First-principles data

Calculations on GaN in Fmm2, No. 42 with LDA yield a cell volume (Z = 4) of 99.86 Å³.

Calculations on CuRh₃O₆ in Cmmm, No. 65 with r²SCAN+U yield a cell volume V (Z = 2) of 217.6 Å³.